Calculated properties

| formula | space group | method | result |
|---|---|---|---|
| YIr<sub>2</sub>Ge<sub>2</sub> | I4/mmm | DFT (r2SCAN) | cell volume 175.3 Å³; number of atoms in the cell 10; volume per atom 17.53 Å³ |
| Li<sub>3</sub>La<sub>3</sub>Zn<sub>2</sub>Ge<sub>4</sub> | P-3m1 | DFT (r2SCAN) | cell volume 258.4 Å³; number of formula units Z 1 |
| CuAlTe<sub>2</sub> | I-42d | DFT-LDA | cell volume 423.2 Å³; number of formula units Z 4 |
| Ti<sub>4</sub>C | I4<sub>1</sub>/amd | PET-OMAD-S (machine-learned potential) | cell volume (Z = 4) 279.1 Å³ |
| TaVP | Pnma | DFT (r2SCAN) | cell volume (12 atoms) 165.5 Å³ |
| Au<sub>5</sub>Ga<sub>2</sub>Sn<sub>2</sub> | P-1 | PET-MAD-S 1.6 (machine-learned potential) | cell volume (Z = 1) 182.8 Å³; volume per atom 20.31 Å³ |
| Sc<sub>2</sub>RuIr | P4/mmm | DFT-LDA | cell volume 62.32 Å³; number of atoms in the cell 4 |
| TiMoCN | R3m | DFT (PBEsol) | cell volume (hexagonal axes, Z = 3) 118.6 Å³ |
| CrFeNi<sub>2</sub>P<sub>2</sub> | P-62m | PET-OMat-S (machine-learned potential) | cell volume 202.3 Å³; number of formula units Z 3 |
| V<sub>6</sub>RuMo | P4/mmm | DFT (r2SCAN) | cell volume 107.5 Å³; number of atoms in the cell 8; volume per atom 13.44 Å³ |
| Ra2AmSbO6 | R-3m | DFT (r2SCAN) | cell volume (hexagonal axes, 30 atoms) 486.0 Å³ |
| RhPt<sub>5</sub>Al<sub>4</sub> | P4/mmm | DFT (PBEsol) | cell volume (10 atoms) 142.5 Å³; volume per atom 14.25 Å³ |